Simulation summary

Q: What does r²SCAN give for the 119Sn Mössbauer effect in SnPt$_2$Sc$_4$ [P6$_3$/mmc]?
A: The Sn isomer shift relative to CaSnO$_3$ or SnO$_2$ is 1.99 mm/s, the quadrupolar splitting for Sn is -1.60 mm/s, the electric field gradient V$_{zz}$ at Sn is 19.3 ×10²¹ V/m² and the EFG asymmetry parameter η at the Sn site is 0.00.

Q: What does r²SCAN give for the 119Sn Mössbauer effect in SnHfPd$_2$ [Pmmn]?
A: The Sn isomer shift relative to CaSnO$_3$ or SnO$_2$ is 1.36 mm/s, the quadrupolar splitting for Sn is 0.93 mm/s, the electric field gradient V$_{zz}$ at Sn is -11.2 ×10²¹ V/m² and the EFG asymmetry parameter η at the Sn site is 0.04.

Q: What does r²SCAN give for the 119Sn Mössbauer effect in SnZr$_4$C$_2$P [P-6m2]?
A: The Sn isomer shift relative to CaSnO$_3$ or SnO$_2$ is 2.08 mm/s, the quadrupolar splitting for Sn is 2.74 mm/s, the electric field gradient V$_{zz}$ at Sn is -33.1 ×10²¹ V/m² and the EFG asymmetry parameter η at the Sn site is 0.00.

Task: estimate the r²SCAN result for the 119Sn Mössbauer effect in SnAu$_3$Ba$_2$ [Pmm2].
Answer: Sn isomer shift relative to CaSnO$_3$ or SnO$_2$ 2.05 mm/s, quadrupolar splitting for Sn -1.25 mm/s, electric field gradient V$_{zz}$ at Sn 14.7 ×10²¹ V/m² and EFG asymmetry parameter η at the Sn site 0.34

Q: What does r²SCAN give for the 119Sn Mössbauer spectrum of LuAgSn [P63mc]?
A: The Sn isomer shift relative to CaSnO$_3$ or SnO$_2$ is 1.65 mm/s, the quadrupolar splitting for Sn is -0.43 mm/s, the electric field gradient V$_{zz}$ at Sn is 5.15 ×10²¹ V/m² and the EFG asymmetry parameter η at the Sn site is 0.00.

Q: What does r²SCAN give for the 119Sn Mössbauer effect in SnP$_3$O$_9$ [P-6c2]?
A: The Sn isomer shift relative to CaSnO$_3$ or SnO$_2$ is 2.34 mm/s, the quadrupolar splitting for Sn is 0.33 mm/s, the electric field gradient V$_{zz}$ at Sn is -3.98 ×10²¹ V/m² and the EFG asymmetry parameter η at the Sn site is 0.00.

Task: estimate the r²SCAN result for the 119Sn Mössbauer spectrum of SrNi2Sn [R-3m].
Answer: Sn isomer shift relative to CaSnO$_3$ or SnO$_2$ 1.54 mm/s, quadrupolar splitting for Sn -1.84 mm/s, electric field gradient V$_{zz}$ at Sn 22.2 ×10²¹ V/m² and EFG asymmetry parameter η at the Sn site 0.00

Task: estimate the r²SCAN result for the 119Sn Mössbauer effect in Sn$_{12}$YbNa$_{10}$ [I-43m].
Answer: Sn isomer shift relative to CaSnO$_3$ or SnO$_2$ 2.26 mm/s, quadrupolar splitting for Sn 0.79 mm/s, electric field gradient V$_{zz}$ at Sn -8.87 ×10²¹ V/m² and EFG asymmetry parameter η at the Sn site 0.67

Task: estimate the r²SCAN+rVV10 result for the 119Sn Mössbauer effect in SnSr$_3$N [Cmmm].
Answer: Sn isomer shift relative to CaSnO$_3$ or SnO$_2$ 1.88 mm/s, quadrupolar splitting for Sn -2.10 mm/s, electric field gradient V$_{zz}$ at Sn 24.5 ×10²¹ V/m² and EFG asymmetry parameter η at the Sn site 0.44

Task: estimate the r²SCAN result for the 119Sn Mössbauer effect in Sn$_2$Ga$_5$ [C2/m].
Answer: Sn isomer shift relative to CaSnO$_3$ or SnO$_2$ 2.68 mm/s, quadrupolar splitting for Sn -0.54 mm/s, electric field gradient V$_{zz}$ at Sn 6.56 ×10²¹ V/m² and EFG asymmetry parameter η at the Sn site 0.05

Q: What does r²SCAN give for the 119Sn Mössbauer spectrum of Au2ZrSn [P4/mmm]?
A: The Sn isomer shift relative to CaSnO$_3$ or SnO$_2$ is 1.95 mm/s, the quadrupolar splitting for Sn is -2.02 mm/s, the electric field gradient V$_{zz}$ at Sn is 24.3 ×10²¹ V/m² and the EFG asymmetry parameter η at the Sn site is 0.00.

Q: What does r²SCAN give for the 119Sn Mössbauer spectrum of Ca3Zn4Sn2 [C2/m]?
A: The Sn isomer shift relative to CaSnO$_3$ or SnO$_2$ is 1.82 mm/s, the quadrupolar splitting for Sn is -0.34 mm/s, the electric field gradient V$_{zz}$ at Sn is 4.03 ×10²¹ V/m² and the EFG asymmetry parameter η at the Sn site is 0.25.

Task: estimate the r²SCAN result for the 119Sn Mössbauer spectrum of NpSnBr6 [P-31c].
Answer: Sn isomer shift relative to CaSnO$_3$ or SnO$_2$ 4.15 mm/s, quadrupolar splitting for Sn 0.01 mm/s, electric field gradient V$_{zz}$ at Sn -0.091 ×10²¹ V/m² and EFG asymmetry parameter η at the Sn site 0.00

Q: What does r²SCAN+rVV10 give for the 119Sn Mössbauer effect in SnPbAg$_2$Br$_6$ [R-3]?
A: The Sn isomer shift relative to CaSnO$_3$ or SnO$_2$ is 4.17 mm/s, the quadrupolar splitting for Sn is 0.06 mm/s, the electric field gradient V$_{zz}$ at Sn is -0.70 ×10²¹ V/m² and the EFG asymmetry parameter η at the Sn site is 0.00.

Q: What does r²SCAN+rVV10 give for the 119Sn Mössbauer effect in SnPb$_2$S$_3$ [Imm2]?
A: The Sn isomer shift relative to CaSnO$_3$ or SnO$_2$ is 3.84 mm/s, the quadrupolar splitting for Sn is 0.07 mm/s, the electric field gradient V$_{zz}$ at Sn is -0.79 ×10²¹ V/m² and the EFG asymmetry parameter η at the Sn site is 0.86.

Q: What does r²SCAN give for the 119Sn Mössbauer spectrum of HfNiPdSn [F-43m]?
A: The Sn isomer shift relative to CaSnO$_3$ or SnO$_2$ is 1.26 mm/s and the quadrupolar splitting for Sn is 0.00 mm/s.

Q: What does r²SCAN give for the 119Sn Mössbauer effect in SnTi$_4$PN$_2$ [P-6m2]?
A: The Sn isomer shift relative to CaSnO$_3$ or SnO$_2$ is 2.00 mm/s, the quadrupolar splitting for Sn is 2.24 mm/s, the electric field gradient V$_{zz}$ at Sn is -27.0 ×10²¹ V/m² and the EFG asymmetry parameter η at the Sn site is 0.00.

Q: What does r²SCAN give for the 119Sn Mössbauer effect in SnIn$_6$Ca$_2$ [P-3m1]?
A: The Sn isomer shift relative to CaSnO$_3$ or SnO$_2$ is 2.24 mm/s, the quadrupolar splitting for Sn is 0.49 mm/s, the electric field gradient V$_{zz}$ at Sn is -5.93 ×10²¹ V/m² and the EFG asymmetry parameter η at the Sn site is 0.00.

Task: estimate the r²SCAN+rVV10 result for the 119Sn Mössbauer spectrum of Tl2SnTeSe [P21/m].
Answer: Sn isomer shift relative to CaSnO$_3$ or SnO$_2$ 2.84 mm/s, quadrupolar splitting for Sn 0.80 mm/s, electric field gradient V$_{zz}$ at Sn -9.62 ×10²¹ V/m² and EFG asymmetry parameter η at the Sn site 0.13

Q: What does r²SCAN+rVV10 give for the 119Sn Mössbauer effect in SnMgNa$_2$Se$_4$ [C2]?
A: The Sn isomer shift relative to CaSnO$_3$ or SnO$_2$ is 1.54 mm/s, the quadrupolar splitting for Sn is -0.54 mm/s, the electric field gradient V$_{zz}$ at Sn is 6.46 ×10²¹ V/m² and the EFG asymmetry parameter η at the Sn site is 0.32.

Task: estimate the r²SCAN result for the 119Sn Mössbauer spectrum of Ba4RhSn [C2/c].
Answer: Sn isomer shift relative to CaSnO$_3$ or SnO$_2$ 1.98 mm/s, quadrupolar splitting for Sn -0.90 mm/s, electric field gradient V$_{zz}$ at Sn 10.7 ×10²¹ V/m² and EFG asymmetry parameter η at the Sn site 0.34

Q: What does r²SCAN give for the 119Sn Mössbauer effect in SnMgBa [P6$_3$/mmc]?
A: The Sn isomer shift relative to CaSnO$_3$ or SnO$_2$ is 1.82 mm/s, the quadrupolar splitting for Sn is -0.02 mm/s, the electric field gradient V$_{zz}$ at Sn is 0.22 ×10²¹ V/m² and the EFG asymmetry parameter η at the Sn site is 0.00.

Q: What does r²SCAN give for the 119Sn Mössbauer effect in SnZn$_5$Ce$_2$ [Cmcm]?
A: The Sn isomer shift relative to CaSnO$_3$ or SnO$_2$ is 1.77 mm/s, the quadrupolar splitting for Sn is 0.69 mm/s, the electric field gradient V$_{zz}$ at Sn is -8.25 ×10²¹ V/m² and the EFG asymmetry parameter η at the Sn site is 0.20.

Task: estimate the r²SCAN result for the 119Sn Mössbauer effect in SnGaLa$_6$ [P4/mmm].
Answer: Sn isomer shift relative to CaSnO$_3$ or SnO$_2$ 1.79 mm/s, quadrupolar splitting for Sn -0.10 mm/s, electric field gradient V$_{zz}$ at Sn 1.15 ×10²¹ V/m² and EFG asymmetry parameter η at the Sn site 0.00

Task: estimate the r²SCAN result for the 119Sn Mössbauer effect in SnNa$_2$TeO$_6$ [P2$_1$/c].
Answer: Sn isomer shift relative to CaSnO$_3$ or SnO$_2$ -0.02 mm/s, quadrupolar splitting for Sn 0.14 mm/s, electric field gradient V$_{zz}$ at Sn -1.43 ×10²¹ V/m² and EFG asymmetry parameter η at the Sn site 0.97

Q: What does r²SCAN+rVV10 give for the 119Sn Mössbauer effect in chalcopyrite SnMgAs$_2$ [I-42d]?
A: The Sn isomer shift relative to CaSnO$_3$ or SnO$_2$ is 1.74 mm/s, the quadrupolar splitting for Sn is -0.03 mm/s, the electric field gradient V$_{zz}$ at Sn is 0.38 ×10²¹ V/m² and the EFG asymmetry parameter η at the Sn site is 0.00.

Q: What does r²SCAN give for the 119Sn Mössbauer spectrum of Sr8ZnSn2 [C2/m]?
A: The Sn isomer shift relative to CaSnO$_3$ or SnO$_2$ is 1.88 mm/s and the EFG asymmetry parameter η at the Sn site is 0.91.

Task: estimate the r²SCAN result for the 119Sn Mössbauer effect in SnGa$_3$Mg$_3$ [P6$_3$/m].
Answer: Sn isomer shift relative to CaSnO$_3$ or SnO$_2$ 2.22 mm/s, quadrupolar splitting for Sn 0.73 mm/s, electric field gradient V$_{zz}$ at Sn -8.78 ×10²¹ V/m² and EFG asymmetry parameter η at the Sn site 0.00

Task: estimate the r²SCAN result for the 119Sn Mössbauer effect in Sn$_2$LaBa [Cmcm].
Answer: Sn isomer shift relative to CaSnO$_3$ or SnO$_2$ 2.01 mm/s, quadrupolar splitting for Sn 1.40 mm/s and EFG asymmetry parameter η at the Sn site 0.68

Task: estimate the r²SCAN result for the 119Sn Mössbauer effect in SnAg$_6$Mg$_8$ [R-3].
Answer: Sn isomer shift relative to CaSnO$_3$ or SnO$_2$ 1.99 mm/s, quadrupolar splitting for Sn -0.80 mm/s, electric field gradient V$_{zz}$ at Sn 9.68 ×10²¹ V/m² and EFG asymmetry parameter η at the Sn site 0.00

Task: estimate the r²SCAN result for the 119Sn Mössbauer effect in SnRhTa$_6$ [Pm-3].
Answer: Sn isomer shift relative to CaSnO$_3$ or SnO$_2$ 1.33 mm/s and quadrupolar splitting for Sn 0.00 mm/s

Task: estimate the r²SCAN+rVV10 result for the 119Sn Mössbauer effect in SnCsBrCl$_2$ [I4/mcm].
Answer: Sn isomer shift relative to CaSnO$_3$ or SnO$_2$ 4.17 mm/s, quadrupolar splitting for Sn 0.12 mm/s, electric field gradient V$_{zz}$ at Sn -1.47 ×10²¹ V/m² and EFG asymmetry parameter η at the Sn site 0.00